First-principles data

* Cs<sub>3</sub>BiBr<sub>6</sub> in P4<sub>2</sub>/m: r²SCAN D<sub>calc</sub> 4.47 g/cm3, energy above the lowest-energy combination of other phases -20 meV/atom, energy of cohesion 2.86 eV/atom
* CsCl<sub>3</sub> in Pnma: r²SCAN+rVV10 D<sub>calc</sub> 3.04 g/cm3, energy of cohesion 2.51 eV/atom
* RbBCl<sub>4</sub> in I4<sub>1</sub>/a: r²SCAN+rVV10 D<sub>calc</sub> 2.49 g/cm3, energy above the lowest-energy combination of other phases 43 meV/atom, energy of cohesion 3.64 eV/atom
* AlPO<sub>4</sub> in C222<sub>1</sub>: r²SCAN+D4 D<sub>calc</sub> 2.43 g/cm3, energy above the lowest-energy combination of other phases 15 meV/atom; vs observed: density 2.28 g/cm³ (orthorhombic (pseudotetragonal), calculated from X-ray cell)
* FeTeI<sub>7</sub> in R3m: PBE D<sub>calc</sub> 3.75 g/cm3, energy above the lowest-energy combination of other phases 15 meV/atom, energy of cohesion 1.97 eV/atom
* KAuTe in P6<sub>3</sub>/mmc: HSE06 D<sub>calc</sub> 6.30 g/cm3
* RbLiTe in P4/nmm: r²SCAN D<sub>calc</sub> 3.74 g/cm3, energy above the lowest-energy combination of other phases -54 meV/atom, energy of cohesion 2.79 eV/atom
* LaSnPb2 in P4/mmm: PBEsol D<sub>calc</sub> 9.876 g/cm3, average nearest-neighbour interatomic distance 3.418 Å, cell length a 4.835 Å, cell parameter along the c axis 4.833 Å, mean separation ⟨d⟩ between lead and its 12 closest neighbors 3.419 Å, mean separation ⟨d⟩ between tin and its 12 closest neighbors 3.419 Å